First-principles data

Q: What does r2SCAN+rVV10 give for monoclinic KAs2F7 (space group P21/c)?
A: The EFG tensor eigenvalue Vzz for K is -1.34 ×10²¹ V/m², the asymmetry parameter η of the K EFG tensor is 0.99, the unsigned quadrupole coupling constant (QCC) of K is 1.96 MHz and the position of the highest-frequency peak in the potassium NQR spectrum is 1.13 MHz.